Simulation summary

Calculations on N migration by the vacancy mechanism in GeO2 (space group P3121) (α-quartz, on O's site, paired with a vacancy of O, charge +1) with r2SCAN (remark: r2SCAN's barrier changed by -0.34 eV from the smaller supercell to the larger, so it may not be converged in the cell's size; In r2SCAN a form with the empty site further from the guest, or the host further rearranged, lies up to 1.4 eV below the lowest compact form; The r2SCAN search in 243 sites also met a path whose top is at only about 2.0 eV) yield a three-dimensional migration energy of 2.86 eV.
Calculations on Ca diffusing interstitially in zinc blende GaP (+2 charge state) with RPA+ on r²SCAN's orbitals yield a three-dimensional diffusion barrier of 1.63 eV.
Calculations on Al diffusing interstitially in orthorhombic Si2N2O (+1 charge state) with r2SCAN yield a [0 0 1] migration barrier of 0.71 eV, an upper bound on the migration barrier in the (0 1 0) plane of 2.92 eV and a three-dimensional diffusion barrier (upper limit) of 3.23 eV.
With RPA+ on HSE06's orbitals, we obtain for Sr migration by the vacancy mechanism in HfO2 (monoclinic, on Hf's site, paired with a vacancy of Hf, charge -6) (remark: The guest and the vacancy have formal charges of one sign, so they may repel, and be kept together only by the definition; this method missed its lab check) a migration energy barrier Em within the (1 0 0) plane of 3.46 eV.
Calculations on C diffusing interstitially in zinc blende InP (neutral, unpaired electrons: 2) with HSE06 (remark: If the spin changes on the way, to 0 unpaired electrons, the barrier in r2SCAN could be as low as 1.05 eV; If the spin changes on the way, to 0 unpaired electrons, the barrier in HSE06 could be as low as 1.12 eV) yield a three-dimensional diffusion barrier of 1.32 eV.
Calculations on diffusion of O-site N via O vacancies in hexagonal La2O3 (+1 charge state) with HSE06 (remark: this method missed its lab check) yield a migration energy barrier Em within the (0 0 1) plane of 0.64 eV.
With HSE06 on a learned potential's paths, we obtain for Sn diffusing interstitially in Sn3GeO5 (space group P2_1, monoclinic) (ion charge: 2, path: the easiest) a diffusion energy barrier of 0.29 eV.
With RPA+ on r²SCAN's orbitals, we obtain for Cl diffusing interstitially in rutile TiO2 (-1 charge state) (remark: r2SCAN's barrier changed by +0.42 eV from the smaller supercell to the larger, so it may not be converged in the cell's size; In r2SCAN another form that isn't compact lies up to 0.5 eV below the one that the barrier counts from; this method missed its lab check) a three-dimensional diffusion barrier of 1.46 eV.
With r2SCAN, we obtain for Be diffusing interstitially in fluorite-type CaF2 (+2 charge state) a three-dimensional migration energy of 0.94 eV.
Calculations on Al diffusing interstitially in rock salt MgO (+3 charge state) with r2SCAN yield a three-dimensional migration energy of 1.20 eV.
Calculations on Be diffusing interstitially in zinc blende GaAs (+2 charge state) with r2SCAN yield a three-dimensional migration energy of 0.73 eV.
Calculations on Ti migration by the interstitial mechanism in ZrO2 (monoclinic, charge +2) with RPA+ on r²SCAN's orbitals (remark: If the spin changes on the way, to 2 unpaired electrons, the barrier in HSE06 could be as low as 2.35 eV; this method missed its lab check) yield a [1 0 1] migration barrier of 2.70 eV.
With RPA+ on r²SCAN's orbitals, we obtain for diffusion of Se-site Cl via Se vacancies in bulk 2H-WSe2 (+1 charge state) (remark: r2SCAN's gap at that k-point is only 0.38 eV in one structure, and the RPA is unsure at small gaps; this method missed its lab check) a migration energy barrier Em within the (0 0 1) plane of 3.07 eV.
Calculations on B diffusing interstitially in garnet Y3Al5O12 (+3 charge state) with RPA+ on HSE06's orbitals (remark: this method missed its lab check) yield a three-dimensional diffusion barrier of 1.30 eV.
With HSE06, we obtain for N migration by the interstitial mechanism in GaSb (zinc-blende, charge -1) (remark: r2SCAN's barrier changed by -0.35 eV from the smaller supercell to the larger, so it may not be converged in the cell's size; The final single points moved r2SCAN's barrier by +0.31 eV, so it depends on the k-points, or on which electronic state a run finds) a three-dimensional diffusion barrier of 1.27 eV.
With RPA+ on r²SCAN's orbitals, we obtain for La diffusing interstitially in zircon-type HfSiO4 (+3 charge state) (remark: this method missed its lab check) a [0 0 1] migration barrier of 2.06 eV.
With RPA+ on HSE06's orbitals, we obtain for P diffusing interstitially in diamond-cubic Ge (+1 charge state) (remark: The program warned of gap_may_close) a three-dimensional diffusion barrier of 0.36 eV.
Calculations on O diffusing interstitially in La3YO6 (space group R-3, rhombohedral) (ion charge: -2, path: the easiest) with r²SCAN on a learned potential's paths yield a diffusion energy barrier of 1.12 eV.
Calculations on Zn diffusing interstitially in bulk 2H-WS2 (+2 charge state) with r2SCAN yield a 2D migration barrier in the (0 0 1) plane of 0.54 eV.
With r2SCAN, we obtain for Hf diffusing interstitially in bixbyite Y2O3 (+2 charge state) a three-dimensional migration energy of 2.10 eV.
With r2SCAN, we obtain for diffusion of Mo-site Ga via Mo vacancies in bcc Mo a three-dimensional migration energy of 1.61 eV, a highest TS energy among impurity hops of 0.45 eV, an activation energy of diffusion of 4.38 eV, a vacancy formation energy (VFE) of 3.07 eV and an Eb (solute–vacancy, positive = attractive) of 0.30 eV.
With HSE06, we obtain for Cl migration by the vacancy mechanism in Al2O3 (space group C2/m) (θ-phase, on O's site, paired with a vacancy of O, charge +3) a [0 1 0] migration barrier of 2.42 eV and a highest TS energy among impurity hops of 1.80 eV.
Calculations on N diffusing interstitially in ordered zinc blende Si0.5Ge0.5 (-1 charge state) with r2SCAN yield a three-dimensional diffusion barrier of 1.21 eV.
With r2SCAN, we obtain for vanadium diffusing interstitially in tetragonal SrTiO3 (+5 charge state) a three-dimensional migration energy of 2.21 eV.
With HSE06, we obtain for P migration by the interstitial mechanism in BAs (zinc-blende, charge +1) (remark: this method missed its lab check) a three-dimensional diffusion barrier of 1.32 eV.